Calculated properties

Calculations on a sheet of NiV2F12 (P-1) (2 layers) with rVV10 yield a cleavage energy of 0.25 J/m2. Calculations on the (001) face of triclinic MoSb2O6 (P-1) (4 O termination above 4 Sb) with DFT (r2SCAN) yield a change in distance of the outermost O atoms from the slab midplane on relaxation of 0.03 angstrom. Calculations on Y2SbTe (P4/mmm) (on the lattice of In2SbTe) with DFT (PBEsol) yield a lowest q = 0 optical phonon frequency ν_opt (minus sign if imaginary) of 54.70 cm⁻¹, a phonon-limited basal-plane resistivity at 300 K of 23.64 μΩ·cm, an e-ph resistivity at 300 K (I ∥ c) of 19.84 μΩ·cm, an electron-phonon coupling parameter of 0.305 and an electron mean free path at 300 K of 8.902 nm. Calculations on a F substitutional on O (F_O) in monoclinic TiAl4O8 (C2/m) (Wyck. 4i, x/a = 0.17, y/b = 0, z/c = 0.23) with r2SCAN with HSE06 band edges (remark: further charges may be stable; Its formation energy is below zero at every Fermi level, so either the crystal takes up this defect in bulk, or a competing phase that would limit it isn't listed) yield a FWHM at 300 K of the luminescence from hole capture by a centre of charge 0 of 0.68 eV. Calculations on Ti3RuZnCd (I4/mmm) with DFT (r2SCAN) yield a cell volume per atom of 16.1 Å³/atom. Calculations on tetragonal ZrHfMg (P4/nmm) with DFT (r2SCAN) yield a reflectance at a wavelength of 450 nm of 54 %, a reflectance at a wavelength of 550 nm of 61 %, a reflectance at a wavelength of 633 nm of 63 % and a reflectance at a wavelength of 650 nm of 63 %. With DFT (r2SCAN), we obtain for Li at an interstitial site next to a C substitutional on O (Li_i–C_O) in monoclinic HfO2 an association energy for (C_O–Li_i)• formed from C_O× + Li_i• (positive if bound) of 0.36 eV, an association energy for (C_O–Li_i)× formed from C_O′ + Li_i• (positive if bound) of 0.66 eV and an association energy for (C_O–Li_i)′ formed from C_O′′ + Li_i• (positive if bound) of 0.78 eV. Calculations on rhombohedral Ti4GeTe8 (R3m) with r2SCAN+rVV10 yield a Fermi-level density of states g(EF) in the presence of SOC of 0.38 per eV per atom. Calculations on rhombohedral CuPmPBr (R-3m) with r2SCAN+rVV10 yield an effective mass of electrons of 0.73 mₑ. With DFT (r2SCAN), we obtain for Pd4CuGaAs (P4/mmm) a NN Pd–As separation of 2.54 angstrom, a NN Pd–Cu separation of 2.65 angstrom and a NN Pd–Ga separation of 2.65 angstrom. With DFT (r2SCAN), we obtain for tetragonal MgSc2Y (P4/mmm) a volume-normalised absorption cross-section of a small spherical particle in water over 400–700 nm of 23 μm²/μm³ and a volume-normalised absorption cross-section of a small spherical particle in water over 700–1350 nm of 6.2 μm²/μm³. Calculations on amorphous Ni56Y36Si8 with DFT (r2SCAN) (remark: a learned potential made the glass) yield a phonon heat capacity Cv(500 K) in the harmonic approximation of 0.364 J/g·K and a phonon heat capacity Cv(600 K) in the harmonic approximation of 0.366 J/g·K. Calculations on Hg4PoTe3 (P-43m) with r2SCAN+rVV10 yield a cell volume per atom of 35.5 Å³/atom. Calculations on monoclinic MnBaLiS3 (P2_1/m) with DFT (r2SCAN) yield a cell volume per atom of 21.7 Å³/atom. With DD-RSH-CAM, we obtain for a Br substitutional on Se (Br_Se) in monoclinic SrTeSe2 (Pm) (Wyckoff site 2c, atomic coordinates 0.51, 0.25, 0.14) a (+/0) level relative to the valence band maximum of 0.97 eV and a (+/0) level's depth below the conduction band minimum of 0.00 eV. With hybrid DFT (HSE06), we obtain for monoclinic C14H18MgO6 (P2_1/c) a calculated Eg of 4.32 eV.